Simulation summary

Cs3TaSe3Te (Cmc21) | DFT-r2SCAN | conventional cell volume 1386 Å³ | number of atoms in the cell 32
Al16CoHf15Ti16 (P-3m1) | DFT-r2SCAN | unit cell volume (48 atoms) 859.7 Å³
CHf2P (P6_3/mmc) | DFT-r2SCAN | cell volume V 121.4 Å³ | number of formula units Z 2
CsKPH (P3m1) | DFT-HSE06 | volume of the conventional unit cell 132.0 Å³ | number of formula units Z 1 | volume per atom 33.01 Å³
Si2Y (C2/m) | r2SCAN+SOC | unit cell volume 264.2 Å³ | number of atoms in the cell 12
BeLa2Sb2Te (P-6m2) | PET-OMat-S (machine-learned potential) | cell volume V (Z = 1) 233.9 Å³
Si3Sn (Pmma) | GFN1-xTB (tight binding) | volume of the unit cell 191.6 Å³ | number of formula units Z 2 | volume per atom 23.95 Å³
InSc2Se (R-3m) | DFT-PBEsol | volume of the conventional unit cell (hexagonal axes, Z = 3) 260.5 Å³ | volume per atom 21.71 Å³
AuGeLa2 (P4/mmm) | MACE-MPA-0 (machine-learned potential) | unit cell volume 107.6 Å³ | number of formula units Z 1 | volume per atom 26.90 Å³
ordered InP0.4Sb0.6 (I-4m2) | HSEsol | conventional cell volume (20 atoms) 602.5 Å³
NaS2Sc (R-3m) | DFT-PBEsol | conventional cell volume (hexagonal axes) 235.8 Å³ | number of formula units Z 3 | volume per atom 19.65 Å³
Lu8O17Sr5 (C2/m) | r2SCANh | volume of the conventional unit cell (Z = 4) 1700 Å³